formula	symmetry	functional	result
Li$_4$Ni$_5$Co$_3$O$_{16}$	Cm	r²SCAN+U	electrons per atom (filled shells, Ni 3d) 8.0; band centre from the valence band top (filled shells, Ni 3d) -3.58 eV; electrons per atom (filled shells, Co 3d) 6.9; band centre from the valence band top (filled shells, Co 3d) -3.77 eV; electrons per atom (filled shells, O 2p) 5.0; band centre from the valence band top (filled shells, O 2p) -3.39 eV
Co2MoGa	P4/mmm	r2SCAN meta-GGA	electrons per atom (filled shells, Co 3d) 7.8; band centre from the Fermi level (filled shells, Co 3d) -2.58 eV; electrons per atom (filled shells, Mo 4d) 5.3; band centre from the Fermi level (filled shells, Mo 4d) -3.00 eV; electrons per atom (filled shells, Ga 4s) 1.1; band centre from the Fermi level (filled shells, Ga 4s) -7.92 eV
Y$_3$Rh$_4$B$_4$C$_3$	I4/mmm	r2SCAN meta-GGA	electrons per atom (filled shells, Y 4d) 1.7; band centre from the Fermi level (filled shells, Y 4d) -2.91 eV; electrons per atom (filled shells, Rh 4d) 8.2; band centre from the Fermi level (filled shells, Rh 4d) -2.66 eV; electrons per atom (filled shells, B 2p) 2.4; band centre from the Fermi level (filled shells, B 2p) -4.48 eV
UCo4B4	P42/nmc	r2SCAN meta-GGA	electrons per atom (filled shells, B 2p) 2.5; band centre from the Fermi level (filled shells, B 2p) -4.62 eV
LiCdPO$_4$	Pna2$_1$	r2SCAN meta-GGA	electrons per atom (filled shells, Cd 4d) 9.9; band centre from the valence band top (filled shells, Cd 4d) -5.89 eV; electrons per atom (filled shells, P 3p) 1.1; band centre from the valence band top (filled shells, P 3p) -4.80 eV; electrons per atom (filled shells, O 2p) 5.1; band centre from the valence band top (filled shells, O 2p) -2.64 eV
La2NiRh3Ga4	P-4m2	r2SCAN meta-GGA	electrons per atom (filled shells, Rh 4d) 8.4; band centre from the Fermi level (filled shells, Rh 4d) -2.57 eV; electrons per atom (filled shells, Ga 4s) 1.1; band centre from the Fermi level (filled shells, Ga 4s) -6.86 eV; electrons per atom (filled shells, Ga 4p) 2.0; band centre from the Fermi level (filled shells, Ga 4p) -2.92 eV
Tl$_9$YSe$_6$	I4/m	r²SCAN+rVV10	electrons per atom (filled shells, Tl 6s) 1.7; band centre from the valence band top (filled shells, Tl 6s) -5.12 eV; electrons per atom (filled shells, Tl 6p) 1.1; electrons per atom (filled shells, Y 4d) 1.8; electrons per atom (filled shells, Se 4p) 4.5; band centre from the valence band top (filled shells, Se 4p) -2.20 eV
NaTlZrBr6	P-31c	r²SCAN+rVV10	electrons per atom (filled shells, Tl 6s) 2.0; band centre from the valence band top (filled shells, Tl 6s) -3.48 eV; electrons per atom (filled shells, Tl 6p) 0.8; electrons per atom (filled shells, Zr 4d) 2.5; electrons per atom (filled shells, Br 4p) 5.4; band centre from the valence band top (filled shells, Br 4p) -1.97 eV
Ca$_2$GaSi$_2$	C2/m	r2SCAN meta-GGA	electrons per atom (filled shells, Ga 4s) 1.2; band centre from the Fermi level (filled shells, Ga 4s) -7.48 eV; electrons per atom (filled shells, Ga 4p) 2.8; band centre from the Fermi level (filled shells, Ga 4p) -3.18 eV; electrons per atom (filled shells, Si 3p) 3.4; band centre from the Fermi level (filled shells, Si 3p) -2.96 eV
MnTiWO$_6$	P-31c	r²SCAN+U	electrons per atom (filled shells, O 2p) 4.9; band centre from the valence band top (filled shells, O 2p) -3.42 eV
K$_2$AgRhBr$_6$	P-3m1	r²SCAN+rVV10	electrons per atom (filled shells, Br 4p) 5.5; band centre from the valence band top (filled shells, Br 4p) -2.55 eV
Tl$_4$AcNp$_3$O$_{12}$	C2/m	r²SCAN+U	electrons per atom (filled shells, Tl 6s) 1.8; band centre from the valence band top (filled shells, Tl 6s) -3.55 eV; electrons per atom (filled shells, Tl 6p) 0.5; band centre from the valence band top (filled shells, Tl 6p) -3.07 eV; electrons per atom (filled shells, Ac 6d) 1.2; band centre from the valence band top (filled shells, Ac 6d) -4.19 eV